First-principles data

TcOs₂Sb₆ (Pnnm)
functional: r2SCAN
volumetric mass density: 10.18 g/cm^3
E_coh: 4.25 eV atom⁻¹
density of states at the Fermi energy: 0.07 per eV per atom

GaMo₄S₈ (F4̄3m)
functional: r2SCAN
volumetric mass density: 5.03 g/cm^3
energy above the convex hull of competing phases: -10 meV atom⁻¹
E_coh: 4.69 eV atom⁻¹